Calculated properties

HfTa$_2$C$_2$ [Immm], F at infinite dilution; DFT-r2SCAN; heat of solution of F on C's site: -1.04 eV; heat of solution of F on C's site at saturation: 3.90 eV; change of volume by one atom of F on C's site: 0.5 Å³